r2SCAN+rVV10 with HSE06 band edges gives an AlInAs2 (001) (P-4m2) [zincblende (100)]/LaSF (001) (P4/nmm) junction a hole barrier from AlInAs2 into LaSF of 2.24 eV and an electron barrier from LaSF into AlInAs2 of 1.28 eV.
r2SCAN with spin–orbit coupling gives holes in TiFeRhAl (F-43m) (remark: The undoped crystal's own electrons and holes change the coefficient by 10 μV/K or more up to 10¹⁹ per cm³ at 600 K and up to 10²⁰ at 900 K, and the second set's often at heavier doping and lower temperature too. Those values hang on the gap, and on giving electrons and holes the same relaxation time. HSE06 gives these bands a gap of 1.28 eV) a Seebeck coefficient (1e+18 cm⁻³ doping, 300 K) of 483 μV/K, a Seebeck coefficient (1e+19 cm⁻³ doping, 300 K) of 294 μV/K, a Seebeck coefficient (1e+20 cm⁻³ doping, 300 K) of 122 μV/K and a Seebeck coefficient (1e+21 cm⁻³ doping, 300 K) of 30 μV/K.
r2SCAN with spin–orbit coupling predicts that ZnIn2SnP4 (No. 121) has a ratio of a-axis electrical conductivity to relaxation time at 600 K without doping of 0.00014 ×10¹⁸ per Ω m s, a ratio of a-axis electrical conductivity to relaxation time at 900 K without doping of 0.0084 ×10¹⁸ per Ω m s, an intrinsic c-axis conductivity normalised by the relaxation time τ at 600 K of 0.00013 ×10¹⁸ per Ω m s and an intrinsic c-axis conductivity normalised by the relaxation time τ at 900 K of 0.0075 ×10¹⁸ per Ω m s.
the study of doping limits (r2SCAN+rVV10, against HSE06's band edges) gives AgAlSnSe4 (No. 82) a depth of the n-type pinning level below the bottom of the conduction band of 0.705 eV and a p-type Fermi-level pinning energy above the valence-band maximum of 0.56 eV.
DFT (r2SCAN) gives Bi2Au5F21 (No. 2) a shortest Au–F bond length of 1.90 Å and a shortest Bi–F bond length of 2.19 Å.
DFT (r2SCAN) gives Mo2CrIr5 (No. 38) an electronic DOS at the Fermi energy of 0.63 per eV per atom.
DFT (r2SCAN) gives Ni14PdCu (No. 38) an electronic DOS at the Fermi energy of 1.13 per eV per atom.
DFT (r2SCAN) predicts that BaCa3Rh (No. 44) has a number of 5p electrons per barium atom in filled states of 6.0, a normalized first moment of the occupied Ba 5p projected density of states about E_F of -14.09 eV, a number of 4d electrons per rhodium atom in filled states of 9.1 and a normalized first moment of the occupied Rh 4d projected density of states about E_F of -1.95 eV.
DFT (r2SCAN) gives CaPd2Al5 (Immm) a bulk resistivity times mean free path along the axis where the product is largest of 17.8 ×10⁻¹⁶ Ω m².
r2SCAN+U predicts that RaCuP2O7 (No. 2) has a magnetization M of 0.00 μ_B/atom.
hybrid DFT (HSE06) predicts that a native S interstitial (S_i) in ordered Hg0.5Zn0.5S (No. 31) (remark: further charges may be stable) has a transition level ε(0/2+) measured from the VBM of 0.49 eV and a transition level ε(0/2+) measured down from the CBM of 1.00 eV.
DFT (r2SCAN) gives CaGa2As2 (No. 166) a CBM effective mass of 0.23 m0.
DFT (r2SCAN) gives LaNi2Pt (R-3m) an average imaginary part of the interband relative permittivity (800–2500 nm) of 23.
DFT (r2SCAN) gives Sr2Au3Ge (No. 166) a density of electronic states g(E) within roughly 0.2 eV on either side of the Fermi level of 0.388 states/eV per atom.
DFT (r2SCAN) predicts that SrPd5Ga2 (No. 71) has a C44 of 35.0 GPa, a C55 of 64.8 GPa and a C66 of 42.0 GPa.
HSEsol gives Na2LiP (No. 194) a computed minimum direct band gap of 1.488 eV.
DFT (r2SCAN) gives VFeNi14 (P4/mmm) a local magnetic moment on V of -0.56 μ_B and a local magnetic moment on Fe of 3.23 μ_B.
DFT (r2SCAN) predicts that Ca2Pt4ZnGa3 (No. 115) has a hyperbolic spectral bandwidth Δ(ħω) of 0.00 eV and an average imaginary part of the interband relative permittivity (800–2500 nm) of 45.
DFT (r2SCAN) gives Rh2AlSi2 (No. 164) a shortest Rh–Si bond length of 2.37 Å and a shortest Rh–Al bond length of 2.51 Å.
r2SCAN+rVV10 gives In2GeTe (No. 122) a LTC in the direction of easiest heat flow at room temperature from the phonon Boltzmann equation at the r2SCAN level of 5.61 W/m·K.
DFT (r2SCAN) predicts that FrMgGaF6 (No. 74) has a hole effective mass along the a axis of 5.5 m0, a m_h* (∥ c) of 21 m0 and a hole effective mass along b of 37 m0.
r2SCAN+rVV10 predicts that C4H6CdO6 (No. 2) has a computed energy gap of 3.15 eV.
DFT (r2SCAN) gives Nb4FeP (No. 124) an electric field gradient V_zz at P of 7.67 ×10²¹ V/m² and an electric field gradient asymmetry η at the phosphorus nucleus of 0.00.
DFT (r2SCAN) gives FeRhAu (No. 63) a L* value of 82, a CIE a* of 1, a CIELAB b* of 2 and a chroma C* of 2.